First-principles data

At the DFT (r2SCAN) level, YSc(BO3)2 (space group #148) shows a vibrational entropy at 50 K of 7 J/(mol K), a vibrational entropy at 100 K of 33 J/(mol K), a vibrational entropy at 200 K of 96 J/(mol K), a vibrational entropy at 298 K of 152 J/(mol K), a vibrational entropy at 600 K of 283 J/(mol K) and a vibrational entropy at 1000 K of 398 J/(mol K). At the DFT (r2SCAN) level, Sr4(CN2)N2 (space group Pnma) shows a vibrational entropy at 50 K of 25.2 J/(mol K), a vibrational entropy at 100 K of 81.9 J/(mol K), a vibrational entropy at 200 K of 178.2 J/(mol K), a vibrational entropy at 298 K of 247.5 J/(mol K), a vibrational entropy at 600 K of 385.2 J/(mol K) and a vibrational entropy at 1000 K of 493.2 J/(mol K). According to DFT (r2SCAN), AgScW2O8 (space group #15) has a vibrational entropy at 50 K of 22 J/(mol K), a vibrational entropy at 100 K of 71 J/(mol K), a vibrational entropy at 200 K of 168 J/(mol K), a vibrational entropy at 298 K of 250 J/(mol K), a vibrational entropy at 600 K of 426 J/(mol K) and a vibrational entropy at 1000 K of 571 J/(mol K). According to DFT (r2SCAN), Ga2GeSe (space group #122) has a vibrational entropy at 50 K of 17.2 J/(mol K), a vibrational entropy at 100 K of 50.4 J/(mol K), a vibrational entropy at 200 K of 104.0 J/(mol K), a vibrational entropy at 298 K of 140.4 J/(mol K), a vibrational entropy at 600 K of 207.6 J/(mol K) and a vibrational entropy at 1000 K of 258.0 J/(mol K). According to r2SCAN+U, AgNi(SO4)2 (space group P-1) has a vibrational entropy at 50 K of 25 J/(mol K), a vibrational entropy at 100 K of 72 J/(mol K), a vibrational entropy at 200 K of 158 J/(mol K), a vibrational entropy at 298 K of 230 J/(mol K), a vibrational entropy at 600 K of 391 J/(mol K) and a vibrational entropy at 1000 K of 530 J/(mol K). According to r2SCAN+rVV10, chromium thiophosphate (CrPS4) (space group #2) has a vibrational entropy at 50 K of 13.8 J/(mol K), a vibrational entropy at 100 K of 42.6 J/(mol K), a vibrational entropy at 200 K of 102.0 J/(mol K), a vibrational entropy at 298 K of 148.8 J/(mol K), a vibrational entropy at 600 K of 243.6 J/(mol K) and a vibrational entropy at 1000 K of 317.4 J/(mol K). According to DFT (r2SCAN), YBiO3 (space group #15) has a vibrational entropy at 50 K of 15.5 J/(mol K), a vibrational entropy at 100 K of 42.0 J/(mol K), a vibrational entropy at 200 K of 90.0 J/(mol K), a vibrational entropy at 298 K of 128.0 J/(mol K), a vibrational entropy at 600 K of 206.5 J/(mol K) and a vibrational entropy at 1000 K of 268.5 J/(mol K). According to DFT (r2SCAN), caesium phosphate (Cs3PO4) (space group #62) has a vibrational entropy at 50 K of 53.6 J/(mol K), a vibrational entropy at 100 K of 119.2 J/(mol K), a vibrational entropy at 200 K of 204.8 J/(mol K), a vibrational entropy at 298 K of 263.2 J/(mol K), a vibrational entropy at 600 K of 383.2 J/(mol K) and a vibrational entropy at 1000 K of 479.2 J/(mol K). At the DFT (r2SCAN) level, Sc4Se5S (space group C2/m) shows a vibrational entropy at 50 K of 32 J/(mol K), a vibrational entropy at 100 K of 110 J/(mol K), a vibrational entropy at 200 K of 243 J/(mol K), a vibrational entropy at 298 K of 334 J/(mol K), a vibrational entropy at 600 K of 502 J/(mol K) and a vibrational entropy at 1000 K of 628 J/(mol K). According to r2SCAN+U, BaFe2(SeO3)4 (space group P2/c) has a vibrational entropy at 50 K of 42 J/(mol K), a vibrational entropy at 100 K of 129 J/(mol K), a vibrational entropy at 200 K of 293 J/(mol K), a vibrational entropy at 298 K of 424 J/(mol K), a vibrational entropy at 600 K of 707 J/(mol K) and a vibrational entropy at 1000 K of 937 J/(mol K). According to DFT (r2SCAN), L12 trinickel aluminide (Ni3Al) has a vibrational entropy at 50 K of 3.6 J/(mol K), a vibrational entropy at 100 K of 22.4 J/(mol K), a vibrational entropy at 200 K of 66.4 J/(mol K), a vibrational entropy at 298 K of 100.0 J/(mol K), a vibrational entropy at 600 K of 166.0 J/(mol K) and a vibrational entropy at 1000 K of 216.0 J/(mol K). When it is measured, the standard entropy is 27.2 cal/(mol K) (AuCu3 type, 298 K). At the DFT (r2SCAN) level, NaCaIrH6 (space group #216) shows a vibrational entropy at 50 K of 10.8 J/(mol K), a vibrational entropy at 100 K of 37.8 J/(mol K), a vibrational entropy at 200 K of 84.6 J/(mol K), a vibrational entropy at 298 K of 123.3 J/(mol K), a vibrational entropy at 600 K of 216.9 J/(mol K) and a vibrational entropy at 1000 K of 306.9 J/(mol K). According to DFT (r2SCAN), potassium neodymium tungstate (KNdW2O8) (space group #12) has a vibrational entropy at 50 K of 22 J/(mol K), a vibrational entropy at 100 K of 73 J/(mol K), a vibrational entropy at 200 K of 175 J/(mol K), a vibrational entropy at 298 K of 258 J/(mol K), a vibrational entropy at 600 K of 436 J/(mol K) and a vibrational entropy at 1000 K of 580 J/(mol K). According to r2SCAN+rVV10, C2H8CaO6P2 (space group #15) has a vibrational entropy at 50 K of 21 J/(mol K), a vibrational entropy at 100 K of 68 J/(mol K), a vibrational entropy at 200 K of 163 J/(mol K), a vibrational entropy at 298 K of 241 J/(mol K), a vibrational entropy at 600 K of 435 J/(mol K) and a vibrational entropy at 1000 K of 618 J/(mol K). According to r2SCAN+U+rVV10, Hg3VS2F6 (space group C2/m) has a vibrational entropy at 50 K of 68 J/(mol K), a vibrational entropy at 100 K of 151 J/(mol K), a vibrational entropy at 200 K of 283 J/(mol K), a vibrational entropy at 298 K of 380 J/(mol K), a vibrational entropy at 600 K of 574 J/(mol K) and a vibrational entropy at 1000 K of 724 J/(mol K). At the DFT (r2SCAN) level, CsLi2(OH)3 (space group #11) shows a vibrational entropy at 50 K of 18.9 J/(mol K), a vibrational entropy at 100 K of 52.2 J/(mol K), a vibrational entropy at 200 K of 115.2 J/(mol K), a vibrational entropy at 298 K of 168.3 J/(mol K), a vibrational entropy at 600 K of 286.2 J/(mol K) and a vibrational entropy at 1000 K of 383.4 J/(mol K). At the DFT (r2SCAN) level, C40 tantalum disilicide (TaSi2) shows a vibrational entropy at 50 K of 2.7 J/(mol K), a vibrational entropy at 100 K of 15.0 J/(mol K), a vibrational entropy at 200 K of 45.0 J/(mol K), a vibrational entropy at 298 K of 69.0 J/(mol K), a vibrational entropy at 600 K of 117.6 J/(mol K) and a vibrational entropy at 1000 K of 154.8 J/(mol K). In experiments on it, the standard entropy is 75.3 J/(mol K) (hexagonal, 298 K). According to r2SCAN+rVV10, Rb2Ba6Sb5HO (space group I4/mcm) has a vibrational entropy at 50 K of 146 J/(mol K), a vibrational entropy at 100 K of 324 J/(mol K), a vibrational entropy at 200 K of 546 J/(mol K), a vibrational entropy at 298 K of 686 J/(mol K), a vibrational entropy at 600 K of 939 J/(mol K) and a vibrational entropy at 1000 K of 1128 J/(mol K). According to DFT (r2SCAN), aluminum arsenide (AlAs) has a vibrational entropy at 50 K of 4.4 J/(mol K), a vibrational entropy at 100 K of 15.2 J/(mol K), a vibrational entropy at 200 K of 36.6 J/(mol K), a vibrational entropy at 298 K of 53.0 J/(mol K), a vibrational entropy at 600 K of 85.6 J/(mol K) and a vibrational entropy at 1000 K of 110.6 J/(mol K). In experiments on it, the standard entropy is 60.2 J/(mol K) (cubic, 298 K). According to DFT (r2SCAN), Rb2Pt(IO3)6 (space group #148) has a vibrational entropy at 50 K of 84 J/(mol K), a vibrational entropy at 100 K of 232 J/(mol K), a vibrational entropy at 200 K of 483 J/(mol K), a vibrational entropy at 298 K of 678 J/(mol K), a vibrational entropy at 600 K of 1083 J/(mol K) and a vibrational entropy at 1000 K of 1412 J/(mol K). At the DFT (r2SCAN) level, Sc2S3 (space group Fddd) shows a vibrational entropy at 50 K of 6.5 J/(mol K), a vibrational entropy at 100 K of 30.5 J/(mol K), a vibrational entropy at 200 K of 86.0 J/(mol K), a vibrational entropy at 298 K of 128.0 J/(mol K), a vibrational entropy at 600 K of 210.0 J/(mol K) and a vibrational entropy at 1000 K of 273.0 J/(mol K). Experimentally, it has a standard entropy of 29.5 cal/(mol K) (298 K). At the r2SCAN+U level, FeTiF6 (space group P-1) shows a vibrational entropy at 50 K of 17.6 J/(mol K), a vibrational entropy at 100 K of 57.6 J/(mol K), a vibrational entropy at 200 K of 135.2 J/(mol K), a vibrational entropy at 298 K of 196.0 J/(mol K), a vibrational entropy at 600 K of 321.6 J/(mol K) and a vibrational entropy at 1000 K of 420.0 J/(mol K). According to r2SCAN+U, Ba4Mn2O7 (space group Cmce) has a vibrational entropy at 50 K of 29 J/(mol K), a vibrational entropy at 100 K of 99 J/(mol K), a vibrational entropy at 200 K of 233 J/(mol K), a vibrational entropy at 298 K of 335 J/(mol K), a vibrational entropy at 600 K of 543 J/(mol K) and a vibrational entropy at 1000 K of 705 J/(mol K). According to DFT (r2SCAN), BaSi2B2O8 (space group Pnma) has a vibrational entropy at 50 K of 12 J/(mol K), a vibrational entropy at 100 K of 43 J/(mol K), a vibrational entropy at 200 K of 110 J/(mol K), a vibrational entropy at 298 K of 174 J/(mol K), a vibrational entropy at 600 K of 335 J/(mol K) and a vibrational entropy at 1000 K of 482 J/(mol K). According to DFT (r2SCAN), CuIn5S8 (space group C2) has a vibrational entropy at 50 K of 70 J/(mol K), a vibrational entropy at 100 K of 175 J/(mol K), a vibrational entropy at 200 K of 346 J/(mol K), a vibrational entropy at 298 K of 469 J/(mol K), a vibrational entropy at 600 K of 701 J/(mol K) and a vibrational entropy at 1000 K of 878 J/(mol K). According to DFT (r2SCAN), Ta5Ni4P4 (space group #87) has a vibrational entropy at 50 K of 22 J/(mol K), a vibrational entropy at 100 K of 98 J/(mol K), a vibrational entropy at 200 K of 243 J/(mol K), a vibrational entropy at 298 K of 352 J/(mol K), a vibrational entropy at 600 K of 564 J/(mol K) and a vibrational entropy at 1000 K of 727 J/(mol K). At the DFT (r2SCAN) level, Na2MoO2F4 (space group #14) shows a vibrational entropy at 50 K of 21.6 J/(mol K), a vibrational entropy at 100 K of 67.5 J/(mol K), a vibrational entropy at 200 K of 156.6 J/(mol K), a vibrational entropy at 298 K of 225.0 J/(mol K), a vibrational entropy at 600 K of 364.5 J/(mol K) and a vibrational entropy at 1000 K of 474.3 J/(mol K). According to DFT (r2SCAN), strontium metavanadate (SrV2O6) (space group #15) has a vibrational entropy at 50 K of 27.9 J/(mol K), a vibrational entropy at 100 K of 70.2 J/(mol K), a vibrational entropy at 200 K of 146.7 J/(mol K), a vibrational entropy at 298 K of 207.0 J/(mol K), a vibrational entropy at 600 K of 337.5 J/(mol K) and a vibrational entropy at 1000 K of 444.6 J/(mol K). According to r2SCAN+rVV10, SrHfTe3 (space group #12) has a vibrational entropy at 50 K of 43.0 J/(mol K), a vibrational entropy at 100 K of 102.5 J/(mol K), a vibrational entropy at 200 K of 180.5 J/(mol K), a vibrational entropy at 298 K of 228.5 J/(mol K), a vibrational entropy at 600 K of 314.5 J/(mol K) and a vibrational entropy at 1000 K of 378.0 J/(mol K). At the DFT (r2SCAN) level, Co4MnS8 (space group C2/m) shows a vibrational entropy at 50 K of 16 J/(mol K), a vibrational entropy at 100 K of 70 J/(mol K), a vibrational entropy at 200 K of 203 J/(mol K), a vibrational entropy at 298 K of 309 J/(mol K), a vibrational entropy at 600 K of 520 J/(mol K) and a vibrational entropy at 1000 K of 682 J/(mol K). At the DFT (r2SCAN) level, Nd3MnGaS7 (space group #173) shows a vibrational entropy at 50 K of 40 J/(mol K), a vibrational entropy at 100 K of 124 J/(mol K), a vibrational entropy at 200 K of 272 J/(mol K), a vibrational entropy at 298 K of 378 J/(mol K), a vibrational entropy at 600 K of 578 J/(mol K) and a vibrational entropy at 1000 K of 728 J/(mol K). At the DFT (r2SCAN) level, Ag3Ge5P6 (space group #217) shows a vibrational entropy at 50 K of 60 J/(mol K), a vibrational entropy at 100 K of 158 J/(mol K), a vibrational entropy at 200 K of 321 J/(mol K), a vibrational entropy at 298 K of 440 J/(mol K), a vibrational entropy at 600 K of 671 J/(mol K) and a vibrational entropy at 1000 K of 846 J/(mol K).